Calculated properties

r2SCAN predicts that α-MoSi2 (I4/mmm) has a phonon cutoff energy of 58 meV. r2SCAN gives L12 Ag3In a phonon cutoff energy of 20 meV. r2SCAN gives BaRu4P12 (Im-3) a phonon cutoff energy of 56 meV. r2SCAN gives ScRuRhIn (Pmmm) a phonon cutoff energy of 37 meV. PBEsol with spin–orbit coupling gives ZrSiTe (P4/nmm) a phonon cutoff energy of 42 meV. PBEsol with spin–orbit coupling predicts that Nb3Au2 (I4/mmm) has a phonon cutoff energy of 31 meV. r2SCAN predicts that ScSn2 (I41/amd) has a phonon cutoff energy of 28 meV. PBEsol on HSE06 bands with spin–orbit coupling gives p-type carriers in 1T-ZrSe2 a phonon cutoff energy of 31 meV. r2SCAN gives NbPd8 (I4/mmm) a phonon cutoff energy of 28 meV. PBEsol on HSE06 bands predicts that n-type conduction in Al4SbAs3 (P-43m) has a phonon cutoff energy of 48 meV. r2SCAN gives SrIrGa6 (P4/mmm) a phonon cutoff energy of 30 meV. r2SCAN predicts that CdI2-type TiTe2 has a phonon cutoff energy of 34 meV.